DFT results

According to r²SCAN, Y4AgGa3 (space group C2/m) (remark: the magnetic order is undecided) has a largest atom-resolved magnetic moment of 0.05 μ_B, a spontaneous magnetization of 0.03 T and a spin polarization ratio at the Fermi energy (absolute value) of 43 %. At the r²SCAN+rVV10 level, Fr4Sb2S5 (space group Cm) shows a per-atom electron population of the occupied Sb(5s) states of 1.7, a band center ε_5s − E_VBM of occupied Sb states of -8.42 eV, a per-atom electron population of the occupied Sb(5p) states of 2.7, a per-atom electron population of the occupied S(3p) states of 4.9 and a band center ε_3p − E_VBM of occupied S states of -1.38 eV. At the r²SCAN level, BaRhP (space group Cmce) shows a ρλ along the worst axis of 41.0 ×10⁻¹⁶ Ω m². According to r²SCAN, Ti3Ta (space group Fm-3m) has a mass density of 7.73 g/cm3, an energy above the convex hull of competing phases of 106 meV atom⁻¹, a cohesive energy per atom of 5.37 eV/atom and a D(EF) of 1.39 per eV per atom.